Calculations on Pt4In3Tl in Fmmm with rev-vdW-DF2 yield a DOS near E_F (about ±0.2 eV) of 0.393 states/eV per atom.